{"formula": "Nb4CoGe (100)", "sg": "P4/mcc", "xc": "r2SCAN", "remark": "on (100), with the saddle 0.49 eV below the gas", "E_a(H2(g) dissociative adsorption, r2SCAN) [eV]": 0}